Compound & Symmetry & Theory & (ρλ)_ab [10⁻¹⁶ Ω m²] & out-of-plane (c-axis) ρλ product [10⁻¹⁶ Ω m²] \\
\hline
AgTiS$_{2}$ & P$\bar{3}$m1 & PBEsol & 10.59 & 42.84 \\
ScP$_{2}$ & P6/mmm & PBEsol & 6.317 & 13.32 \\
C11b TaNi$_{2}$ & - & PBEsol & 12.09 & 15.18 \\
AlB2-type YB$_{2}$ & - & PBEsol & 10.10 & 14.26 \\